r²SCAN gives LaCaF₅ [P4/mmm] a density ρ of 5.11 g/cm^3, a decomposition energy (negative if stable) of 71 meV atom⁻¹ and an E_coh of 5.81 eV atom⁻¹.